Computed values

r2SCAN gives ScTiCu4Al2 in P4/mmm an E_hull of 0.0 meV per atom, a cohesive energy Ec of 4.33 eV atom⁻¹, a N(EF) of 0.25 per eV per atom, a bare Sommerfeld coefficient of 4.80 mJ/(mol K²) and a D_calc of 5.97 g/cm³. PBEsol+DMFT gives MoWGe4 in #65 an electronic specific heat coefficient of 3.186 mJ/(mol K²). r²SCAN+rVV10, harmonic, at constant volume gives RuTeS in #198 a harmonic heat capacity at 298 K by r2SCAN of 67.2 J/(mol K). r2SCAN gives Y2Ni3PtP4 in #115 an E_hull of 93 meV per atom, a cohesive energy Ec of 5.18 eV atom⁻¹, a N(EF) of 0.35 per eV per atom, a bare Sommerfeld coefficient of 8.3 mJ/(mol K²), a D_calc of 7.51 g/cm³ and a formation energy E_f calculated with spin–orbit coupling (SOC) of -1.036 eV atom⁻¹. r²SCAN+rVV10 gives amorphous 61.8Bi2O3–20Ga2O3–18.2PbO (mol%) (remark: a learned potential made the glass) a phonon entropy Sph (T = 300 K) of 3.42 k_B per atom and a phonon zero-point energy of 52.3 meV per atom. r2SCAN predicts that TiTaGaN in #187 has an E_hull of 106 meV per atom, a cohesive energy Ec of 6.09 eV atom⁻¹, a N(EF) of 0.48 per eV per atom, a bare Sommerfeld coefficient of 4.52 mJ/(mol K²), a D_calc of 9.76 g/cm³ and a formation energy E_f calculated with spin–orbit coupling (SOC) of -1.026 eV atom⁻¹. r2SCAN gives TiPd2Zn in #59 an E_hull of 9 meV per atom, a cohesive energy Ec of 4.21 eV atom⁻¹, a N(EF) of 0.55 per eV per atom, a bare Sommerfeld coefficient of 5.16 mJ/(mol K²) and a D_calc of 9.28 g/cm³. r2SCAN gives SrSn3 in #166 an E_hull of 63 meV per atom, a cohesive energy Ec of 3.28 eV atom⁻¹, a N(EF) of 0.41 per eV per atom, a bare Sommerfeld coefficient of 3.84 mJ/(mol K²), a D_calc of 6.21 g/cm³ and a formation energy E_f calculated with spin–orbit coupling (SOC) of -0.390 eV atom⁻¹. PBEsol+DMFT predicts that TaWNbC3 in #156 has an electronic specific heat coefficient of 5.952 mJ/(mol K²). r2SCAN predicts that Zn4Ga2Al3 in P3m1 has an E_hull of 102 meV per atom, a cohesive energy Ec of 2.38 eV atom⁻¹, a N(EF) of 0.36 per eV per atom, a bare Sommerfeld coefficient of 7.56 mJ/(mol K²) and a D_calc of 5.59 g/cm³. PBEsol+DMFT gives Ru2RhAl3 in #65 an electronic specific heat coefficient of 9.900 mJ/(mol K²). PET-OMAD-S (machine-learned potential) gives NiCuSb2 in #164 a wavenumber of the lowest-lying optical phonon at the Brillouin zone centre (negative if imaginary) of 116.5 1/cm, an αV/3 (300 K) of 14.79 ×10⁻⁶ K⁻¹, a linear thermal expansion coefficient perpendicular to the c axis at room temperature of 15.08 ×10⁻⁶ K⁻¹, a CTE ∥ c at room temperature of 14.20 ×10⁻⁶ K⁻¹, a heat-capacity-weighted average of the mode Grüneisen parameters at room temperature of 1.911 and a molar heat capacity at constant pressure and 300 K of 98.44 J/(mol K). PBEsol+DMFT predicts that TaMo2CN2 in #8 has an electronic specific heat coefficient of 5.088 mJ/(mol K²). r2SCAN gives Au2Al(s) a volumetric change from elements to compound of -3.06 %, an enthalpy of formation from the elements of -92.1 kJ/mol and a signed distance to the convex hull of competing phases (negative if stable) of -3.0 kJ/mol. r2SCAN gives SrPtGe3 in #107 a S_vib(50 K) of 23.5 J/(mol K), a S_vib(100 K) of 72.5 J/(mol K), a S_vib(200 K) of 145.0 J/(mol K), a S_vib(298 K) of 192.0 J/(mol K), a S_vib(600 K) of 277.5 J/(mol K) and a S_vib(1000 K) of 340.5 J/(mol K). In experiments on ScC (Fm-3m), the Sommerfeld coefficient is 6 mJ/(mol K²) (low-temperature specific heat). r²SCAN with the coupling to phonons predicts that ScC (scandium monocarbide) in #189 has an electronic specific heat coefficient γ calculated with r2SCAN of 1.54 mJ/(mol K²).